Simulation summary

With r²SCAN, we obtain for BiAl(BO3)2 [C2] a powder SHG coefficient of 2.22 pm/V, a maximum SHG coefficient d for parallel pump and harmonic polarizations of 3.33 pm/V and a Miller δ of 0.289 pm/V. Calculations on Cu4HfS4 [I-42m] with r²SCAN yield a powder SHG coefficient of 43.5 pm/V, a maximum SHG coefficient d for parallel pump and harmonic polarizations of 59.5 pm/V and a Miller δ of 0.147 pm/V. Calculations on hexagonal yttrium scandate [P6_3cm] with r²SCAN yield a powder SHG coefficient of 0.43 pm/V, a maximum SHG coefficient d for parallel pump and harmonic polarizations of 0.85 pm/V and a Miller δ of 0.017 pm/V. Calculations on orthorhombic Ag2GeSeS2 [Cmc2_1] with r²SCAN yield a powder SHG coefficient of 37.6 pm/V, a maximum SHG coefficient d for parallel pump and harmonic polarizations of 63.0 pm/V and a Miller δ of 0.115 pm/V. With r²SCAN, we obtain for tetragonal MgCdS2 [P-4m2] a powder SHG coefficient of 5.95 pm/V, a maximum SHG coefficient d for parallel pump and harmonic polarizations of 8.13 pm/V and a Miller δ of 0.136 pm/V. With r²SCAN, we obtain for orthorhombic Cs2Te3 [Cmc2_1] a powder SHG coefficient of 539 pm/V, a maximum SHG coefficient d for parallel pump and harmonic polarizations of 906 pm/V and a Miller δ of 1.968 pm/V. With r²SCAN, we obtain for rhombohedral Bi2ScInO6 [R3] a powder SHG coefficient of 7.37 pm/V, a maximum SHG coefficient d for parallel pump and harmonic polarizations of 9.23 pm/V and a Miller δ of 0.089 pm/V. Calculations on tetragonal LaBiCu2O2S2 [P4mm] with r²SCAN yield a powder SHG coefficient of 70.5 pm/V, a maximum SHG coefficient d for parallel pump and harmonic polarizations of 79.0 pm/V and a Miller δ of 0.159 pm/V. With r²SCAN, we obtain for orthorhombic YNbRh2Sb2 [Pmn2_1] a powder SHG coefficient of 25.4 pm/V, a maximum SHG coefficient d for parallel pump and harmonic polarizations of 49.9 pm/V and a Miller δ of 0.007 pm/V.